First-principles data

At the r²SCAN level, Y2Mg3Pd2 (C2/m) shows an E_f of -0.55 eV/atom.
At the revTPSS level, V2CrC (Cmcm, #63) (remark: doubtful: it includes the strain energy of another functional's geometry) shows an E_f of -0.27 eV/atom.
According to r²SCAN, TcRhAcO6 (P312, #149) has an E_f of -2.01 eV/atom.
At the HSE level, Rh2HfLa (P4/mmm, #123) shows an E_f of -0.91 eV/atom.
At the r²SCAN+D3(BJ)-ATM+SOC level, ThLi2Br2I4 (C2/m, #12) shows an E_f of -1.71 eV/atom.
At the r²SCAN+rVV10 level, Hg3Cs2I8 (Cm, #8) shows an E_f of -0.80 eV/atom.
According to r²SCAN+rVV10, ZrCuBi2S5 (Cmc21, #36) has an E_f of -0.79 eV/atom.
At the r²SCAN level, BeCd3O4 (Pmn21, #31) shows an E_f of -1.58 eV/atom.
According to r²SCAN+rVV10, Sb8O9 (R3m, #160) has an E_f of -1.17 eV/atom.
At the r²SCAN level, In2ZrF6 (P-3m1) shows an E_f of -3.05 eV/atom.
According to PBEsol+D3, K5H4F (Immm) has an E_f of -0.86 eV/atom.
At the revTPSS level, Cu2AlIr (P4mm, #99) shows an E_f of -0.30 eV/atom.
At the MACE-MPA-0 (machine-learned potential) level, Mo2TaC (P63/mmc, #194) shows an E_f of -0.04 eV/atom.
At the WC level, TaLaSr2O6 (C2/m, #12) (remark: doubtful: it includes the strain energy of another functional's geometry) shows an E_f of -3.14 eV/atom.
According to r²SCAN+rVV10, C10H10F2O6 (P-1, #2) has an E_f of -0.60 eV/atom.
According to r²SCAN, Zr3Co2Ru (Cmmm) has an E_f of -0.44 eV/atom.
At the r²SCAN level, Y3Rh2 (P-3m1) shows an E_f of -0.72 eV/atom.
According to GGA-PBEsol, GaAl3V4Zr4 (Amm2, #38) has an E_f of -0.26 eV/atom.
According to HSE06+D3, Bi2In4S9 (P21/m) has an E_f of -0.63 eV/atom.
According to DFT-LDA, Ti6BSb2 (P-62m, #189) has an E_f of -0.61 eV/atom.
According to r²SCAN, PdKRbC2 (P3m1, #156) has an E_f of -0.10 eV/atom.
At the PET-OMat-S (machine-learned potential) level, NaSbS2 (Pm) shows an E_f of -0.66 eV/atom.
At the r²SCAN level, CaGa2O4 (calcium gallate) (Fd-3m, #227) shows an E_f of -2.37 eV/atom.
At the r²SCAN level, AuPd14Mg (Amm2, #38) shows an E_f of -0.13 eV/atom.